Calculated properties

compound	space group	method	result
VCsN2	Cmce, no. 64	r2SCAN meta-GGA	unit-cell volume 658.2 Å³; number of formula units Z 8; volume per atom 20.57 Å³
PdK2O3	C2/m, no. 12	SevenNet-l3i5 (machine-learned potential)	volume of the unit cell 362.1 Å³; number of atoms in the cell 24; volume per atom 15.09 Å³
monoclinic bismuth antimonate	C2/c, no. 15	DFT (PBE)	volume of the conventional unit cell (24 atoms) 332.4 Å³
ZnKSb	P63/mmc, no. 194	r²SCAN+rVV10	cell volume V 182.5 Å³; number of formula units Z 2; volume per atom 30.41 Å³
Ga2BaGe2	I4/mmm, no. 139	DFT (PBE)	cell volume V 235.1 Å³; number of formula units Z 2
Al4ZnRh5	P4/mmm, no. 123	r2SCAN meta-GGA	volume of the conventional unit cell (Z = 1) 132.0 Å³
stannic oxide	R-3m, no. 166	r²SCAN+D3(BJ)	unit cell volume (hexagonal axes, 27 atoms) 351.5 Å³; volume per atom 13.02 Å³
C2As2Te3	Pnma, no. 62	r²SCAN+rVV10	cell volume V (28 atoms) 825.9 Å³; volume per atom 29.50 Å³
Cu2NiMo	P4mm, no. 99	r²SCAN+rVV10	volume of the conventional unit cell 48.33 Å³; number of formula units Z 1
Bi2VZr3Sc3	P-62m, no. 189	DFT (PBEsol)	unit cell volume 198.6 Å³; number of formula units Z 1
AlSc6N7	R-3m, no. 166	DFT-LDA	unit cell volume (hexagonal axes, Z = 3) 440.2 Å³; volume per atom 10.48 Å³
Co4FeZr	F-43m, no. 216	DFT (PBEsol)	conventional cell volume 293.7 Å³; number of atoms in the cell 24
Si2GeO6	C2, no. 5	rigid-ion Morse (force field)	volume of the conventional unit cell 247.3 Å³; number of formula units Z 2
Zn4Sb2O9	P-3c1	r2SCAN meta-GGA	conventional cell volume 328.5 Å³; number of formula units Z 2
GdScO3	Pnma	r²SCAN+rVV10	volume of the conventional unit cell 248.2 Å³; number of formula units Z 4
ScGa2YN4	P-42m	DFT (PBEsol)	conventional cell volume (Z = 1) 108.9 Å³